{"compound": "orthorhombic Cu2GeTeSe2", "space_group": "No. 44", "method": "the study of doping limits (r²SCAN+rVV10, against HSE06's band edges)", "n-type doping limit below the conduction band minimum [eV]": 0.04, "E_F − E_V at the p-type doping limit [eV]": -0.53, "minimum of the electron and hole doping limits [eV]": -0.53}
{"compound": "orthorhombic InZnAsSe", "space_group": "No. 31", "method": "the study of doping limits (r²SCAN, against HSE06's band edges)", "n-type doping limit below the conduction band minimum [eV]": -0.26, "minimum of the electron and hole doping limits [eV]": -0.26}